First-principles data

Cm2AsSe (space group R-3m, No. 166); r2SCAN+rVV10; resistivity times mean free path along worst axis 22.2 ×10⁻¹⁶ Ω m²
IrPt (space group R-3m, No. 166); r²SCAN; resistivity times mean free path along worst axis 6.14 ×10⁻¹⁶ Ω m²
VGaAl (space group Cmmm, No. 65); r²SCAN; resistivity times mean free path along worst axis 87.9 ×10⁻¹⁶ Ω m²
HfPd14Zn (space group P4/mmm, No. 123); r²SCAN; resistivity times mean free path along worst axis 13.4 ×10⁻¹⁶ Ω m²
Zr4Nb2C3Sb3 (space group C2/c, No. 15); r²SCAN; resistivity times mean free path along worst axis 24.3 ×10⁻¹⁶ Ω m²
Sc3HfC2Se2 (space group P3m1, No. 156); r²SCAN; resistivity times mean free path along worst axis 357 ×10⁻¹⁶ Ω m²
Ag3Ga5 (space group Imm2, No. 44); r²SCAN; resistivity times mean free path along worst axis 14.8 ×10⁻¹⁶ Ω m²
Sc2MgCrC (space group P4/mmm, No. 123); r²SCAN; resistivity times mean free path along worst axis 35.2 ×10⁻¹⁶ Ω m²; spin polarisation of current -10 %
ScTe2 (space group C2/m, No. 12); r2SCAN+rVV10; resistivity times mean free path along worst axis 260 ×10⁻¹⁶ Ω m²
Ca8IrGa2 (space group C2/m, No. 12); r²SCAN; resistivity times mean free path along worst axis 38.2 ×10⁻¹⁶ Ω m²
TiVGeC (space group P63mc, No. 186); r²SCAN; resistivity times mean free path along worst axis 16.2 ×10⁻¹⁶ Ω m²; spin polarisation of current -19 %
Mg6AgAl2 (space group P-62m); r²SCAN; resistivity times mean free path along worst axis 14.9 ×10⁻¹⁶ Ω m²
Zr4CN3 (space group R-3m, No. 166); r²SCAN; resistivity times mean free path along worst axis 12.1 ×10⁻¹⁶ Ω m²
LaRuZn (space group P-62m, No. 189); r²SCAN; resistivity times mean free path along worst axis 30.8 ×10⁻¹⁶ Ω m²
Ba2AuZn3Sn4 (space group P-4m2, No. 115); r²SCAN; resistivity times mean free path along worst axis 37.3 ×10⁻¹⁶ Ω m²
Sr2Ir4Sn3Bi (space group P-4m2, No. 115); r²SCAN; resistivity times mean free path along worst axis 53.7 ×10⁻¹⁶ Ω m²